Ba2Ga7Sn (space group P-4m2)
functional: DFT-r2SCAN
resistivity ρ$_a$ at room temperature: 13 μΩ·cm
resistivity parallel to c at room temperature: 86 μΩ·cm